Simulation summary

When ScIrB4 (space group Pbam) is calculated with r²SCAN, the C$_{11}$ is 485 GPa, the C$_{12}$ is 147 GPa, the C$_{13}$ is 128 GPa, the C$_{22}$ is 482 GPa, the C$_{23}$ is 131 GPa and the C$_{33}$ is 459 GPa.

We ran r²SCAN on Al3Si2O7(OH)3 (space group P-1) and found that its C$_{44}$ is 90.1 GPa, its C$_{55}$ is 94.0 GPa, its C$_{66}$ is 94.2 GPa, its C$_{14}$ is -11.8 GPa, its C$_{15}$ is -37.1 GPa and its C$_{16}$ is -20.8 GPa.

We ran r²SCAN on Y$_{4}$FeAl (space group #12) and found that its C$_{11}$ is 95.1 GPa, its C$_{12}$ is 28.1 GPa, its C$_{13}$ is 36.2 GPa, its C$_{22}$ is 67.9 GPa, its C$_{23}$ is 32.3 GPa and its C$_{33}$ is 79.3 GPa.

We ran r2SCAN+U on Mg$_{6}$ZnMnO$_{8}$ (space group #123) and found that its C$_{11}$ is 286 GPa, its C$_{12}$ is 109 GPa, its C$_{13}$ is 108 GPa, its C$_{33}$ is 288 GPa, its C$_{44}$ is 132 GPa and its C$_{66}$ is 133 GPa.